Simulation summary

r²SCAN+rVV10 gives SrSeO4 (strontium selenate) (space group P2_1/c, no. 14) a unit cell volume of 343.0 Å³ and a number of formula units Z of 4.